DFT results

Within r2SCAN + spin-orbit coupling, holes in the valence band of monoclinic CsC₂N₅ in No. 15 (remark: The holes are so heavy that they may hop rather than move in bands, which the calculation assumes) is found to have a Seebeck coefficient at 900 K (doping 1e+18 per cm³) of 818 μV/K, a Seebeck coefficient at 900 K (doping 1e+19 per cm³) of 619 μV/K, a Seebeck coefficient at 900 K (doping 1e+20 per cm³) of 421 μV/K and a Seebeck coefficient at 900 K (doping 1e+21 per cm³) of 221 μV/K.

Negative charge carriers (e⁻) in monoclinic Ta₃LaO₉ in No. 12 was studied in HSE06 + spin-orbit coupling, where its Seebeck coefficient at 900 K (doping 1e+18 per cm³) equals -638 μV/K, its Seebeck coefficient at 900 K (doping 1e+19 per cm³) equals -441 μV/K, its Seebeck coefficient at 900 K (doping 1e+20 per cm³) equals -247 μV/K and its Seebeck coefficient at 900 K (doping 1e+21 per cm³) equals -82 μV/K.